{"compound": "monoclinic Na₂LiCrF₆", "space_group": "P2₁/c", "method": "r²SCAN+U", "quadrupole coupling size (Li) [MHz]": 0.015, "highest NQR line (Li) [MHz]": 0.008, "field gradient Vzz (Cr) [×10²¹ V/m²]": -0.18, "field gradient's asymmetry (Cr)": 0.81, "quadrupole coupling size (Cr) [MHz]": 0.652, "highest NQR line (Cr) [MHz]": 0.360}
{"compound": "orthorhombic Ir₂TaSi", "space_group": "Cmcm", "method": "r2SCAN", "quadrupole coupling size (Ta) [MHz]": 181, "highest NQR line (Ta) [MHz]": 38.0, "field gradient Vzz (Si) [×10²¹ V/m²]": -0.64}
{"compound": "orthorhombic CaNiIn₂", "space_group": "Cmcm", "method": "r2SCAN", "quadrupole coupling size (Ni) [MHz]": 7.74, "highest NQR line (Ni) [MHz]": 3.93, "field gradient Vzz (In) [×10²¹ V/m²]": 9.45, "field gradient's asymmetry (In)": 0.31, "quadrupole coupling size (In) [MHz]": 176, "highest NQR line (In) [MHz]": 29.2}
{"compound": "tetragonal Mg₂Au₂Al", "space_group": "P4/mbm", "method": "r2SCAN", "quadrupole coupling size (Al) [MHz]": 13.2, "highest NQR line (Al) [MHz]": 3.97}
{"compound": "tetragonal HfCo₂B₂", "space_group": "I4/mmm", "method": "r2SCAN", "quadrupole coupling size (Co) [MHz]": 10.8, "highest NQR line (Co) [MHz]": 2.32, "field gradient Vzz (B) [×10²¹ V/m²]": 0.26, "field gradient's asymmetry (B)": 0.00, "quadrupole coupling size (B) [MHz]": 0.255, "highest NQR line (B) [MHz]": 0.127}
{"compound": "Na2MnInSe4", "space_group": "P2/m", "method": "r2SCAN", "quadrupole coupling size (In) [MHz]": 31.1, "highest NQR line (In) [MHz]": 5.17}
{"compound": "tetragonal AmOI", "space_group": "P4/nmm", "method": "r²SCAN+rVV10", "quadrupole coupling size (I) [MHz]": 79.9, "highest NQR line (I) [MHz]": 24.0}
{"compound": "tetragonal SrMgPdGe₂", "space_group": "I-4m2", "method": "r2SCAN", "quadrupole coupling size (Mg) [MHz]": 1.27, "highest NQR line (Mg) [MHz]": 0.382, "field gradient Vzz (Ge) [×10²¹ V/m²]": -7.89, "field gradient's asymmetry (Ge)": 0.25, "quadrupole coupling size (Ge) [MHz]": 37.4, "highest NQR line (Ge) [MHz]": 6.20}
{"compound": "NaTiCl2F2", "space_group": "C2/c", "method": "r²SCAN+U", "quadrupole coupling size (Ti) [MHz]": 14.8, "highest NQR line (Ti) [MHz]": 3.17, "field gradient Vzz (Cl) [×10²¹ V/m²]": 9.50, "field gradient's asymmetry (Cl)": 0.88, "quadrupole coupling size (Cl) [MHz]": 18.8, "highest NQR line (Cl) [MHz]": 10.5}
{"compound": "hexagonal LaAlSi", "space_group": "P-6m2", "method": "r2SCAN", "quadrupole coupling size (Al) [MHz]": 1.20, "highest NQR line (Al) [MHz]": 0.360, "field gradient Vzz (Si) [×10²¹ V/m²]": -0.88, "field gradient's asymmetry (Si)": 0.00}
{"compound": "monoclinic SmNi₂B₂", "space_group": "C2/c", "method": "r2SCAN", "quadrupole coupling size (B) [MHz]": 0.803, "highest NQR line (B) [MHz]": 0.422}
{"compound": "triclinic C₇H₂₄NNaO₅S₂", "space_group": "P-1", "method": "r²SCAN+rVV10", "quadrupole coupling size (N) [MHz]": 3.60, "highest NQR line (N) [MHz]": 2.79}
{"compound": "tetragonal Hf₂Ni₂Ir", "space_group": "P4/mbm", "method": "r2SCAN", "quadrupole coupling size (Ni) [MHz]": 34.9, "highest NQR line (Ni) [MHz]": 17.7}
{"compound": "Ba2CeSbO6", "space_group": "C2/m", "method": "r²SCAN+U", "quadrupole coupling size (Sb) [MHz]": 2.84, "highest NQR line (Sb) [MHz]": 0.753}
{"compound": "trigonal CaNb₂O₆", "space_group": "P-31m", "method": "r2SCAN", "quadrupole coupling size (Nb) [MHz]": 20.1, "highest NQR line (Nb) [MHz]": 3.36, "field gradient Vzz (O) [×10²¹ V/m²]": 0.97, "field gradient's asymmetry (O)": 0.53, "quadrupole coupling size (O) [MHz]": 0.599, "highest NQR line (O) [MHz]": 0.171}
{"compound": "triclinic C₁₈H₁₇BrOTi", "space_group": "P-1", "method": "r²SCAN+rVV10", "quadrupole coupling size (O) [MHz]": 4.28, "highest NQR line (O) [MHz]": 1.28, "field gradient Vzz (Br) [×10²¹ V/m²]": 23.4, "field gradient's asymmetry (Br)": 0.11, "quadrupole coupling size (Br) [MHz]": 174, "highest NQR line (Br) [MHz]": 87.4}
{"compound": "cubic Pr₃Cu₃Sb₄", "space_group": "I-43d", "method": "r2SCAN", "quadrupole coupling size (Sb) [MHz]": 236, "highest NQR line (Sb) [MHz]": 70.8}
{"compound": "PdPt5Sb2", "space_group": "Pbam", "method": "r2SCAN", "quadrupole coupling size (Sb) [MHz]": 103, "highest NQR line (Sb) [MHz]": 29.2}
{"compound": "orthorhombic BaVF₅", "space_group": "P2₁2₁2₁", "method": "r²SCAN+U", "quadrupole coupling size (V) [MHz]": 10.7, "highest NQR line (V) [MHz]": 2.26}
{"compound": "trigonal CaTiSeO₆", "space_group": "P-31c", "method": "r2SCAN", "quadrupole coupling size (Ti) [MHz]": 19.4, "highest NQR line (Ti) [MHz]": 4.16, "field gradient Vzz (Se) [×10²¹ V/m²]": -0.21, "field gradient's asymmetry (Se)": 0.00, "field gradient Vzz (O) [×10²¹ V/m²]": 13.0, "field gradient's asymmetry (O)": 0.21}
{"compound": "ScHfZn4", "space_group": "Pmmm", "method": "r2SCAN", "quadrupole coupling size (Hf) [MHz]": 2240, "highest NQR line (Hf) [MHz]": 480}
{"compound": "CaYGaGe", "space_group": "Amm2", "method": "r2SCAN", "quadrupole coupling size (Ge) [MHz]": 26.2, "highest NQR line (Ge) [MHz]": 4.36}
{"compound": "orthorhombic Zr₃Co₂In₂", "space_group": "Cmmm", "method": "r2SCAN", "quadrupole coupling size (In) [MHz]": 187, "highest NQR line (In) [MHz]": 31.2}
{"compound": "hexagonal Zr₆MnAl₂", "space_group": "P-62m", "method": "r2SCAN", "quadrupole coupling size (Al) [MHz]": 11.5, "highest NQR line (Al) [MHz]": 3.44}